{"formula": "YPd₂Ge", "sg": "Pnma, no. 62", "xc": "PBE", "conventional cell volume (16 atoms) [Å³]": 297.0}
{"formula": "Ag2Ga2SeS3", "sg": "P1", "xc": "r2SCAN", "conventional cell volume [Å³]": 357.4, "number of formula units Z": 2, "volume per atom [Å³]": 22.34}
{"formula": "Nb₃Mo₃Co₇", "sg": "R3m, no. 160", "xc": "MACE-MPA-0 (machine-learned potential)", "conventional cell volume (hexagonal axes) [Å³]": 512.5, "number of formula units Z": 3}
{"formula": "Ga₃AlAs₄", "sg": "Cm, no. 8", "xc": "GFN1-xTB (tight binding)", "conventional cell volume [Å³]": 374.5, "number of atoms in the cell": 16}
{"formula": "antifluorite K₂S", "xc": "PBE", "conventional cell volume (12 atoms) [Å³]": 417.6}
{"formula": "ScAlP", "sg": "Cmcm", "xc": "r2SCAN+rVV10", "conventional cell volume (12 atoms) [Å³]": 196.2}
{"formula": "LiO₃", "sg": "Imm2, no. 44", "xc": "r2SCAN", "conventional cell volume [Å³]": 78.24, "number of atoms in the cell": 8}
{"formula": "C₆H₁₂O₂", "sg": "P-1, no. 2", "xc": "HSE06+D3", "conventional cell volume [Å³]": 335.6, "number of formula units Z": 2}
{"formula": "SnSiO4", "sg": "P21", "xc": "PBE", "conventional cell volume [Å³]": 183.6, "number of formula units Z": 2}
{"formula": "Nb2MoCo", "sg": "Fm-3m", "xc": "PBEsol", "conventional cell volume [Å³]": 243.0, "number of atoms in the cell": 16}
{"formula": "FeSi-type TcSi", "xc": "PBEsol", "conventional cell volume [Å³]": 105.7, "number of formula units Z": 4, "volume per atom [Å³]": 13.21}
{"formula": "Co2Pt2NiAl5", "sg": "Amm2", "xc": "HSE06", "conventional cell volume [Å³]": 258.6, "number of formula units Z": 2}